According to r2SCAN, Ti4AuZn5 [C2/m] has a ρλ along the worst axis of 30.5 ×10⁻¹⁶ Ω m².

According to HSE06, interstitial carbon in ZrO2 glass (remark: this method failed its lab check; a learned potential made the glass) has a standard deviation of the (+4/+2) trap level above EV among sites of 0.39 eV, a standard deviation of the (+2/0) trap level above EV among sites of 0.23 eV, a standard deviation of the (0/-2) trap level above EV among sites of 0.30 eV, a standard deviation of the (-2/-4) trap level above EV among sites of 0.29 eV, a standard deviation of the (+2/-1) trap level above EV among sites of 0.26 eV and a standard deviation of the (+2/-2) trap level above EV among sites of 0.24 eV.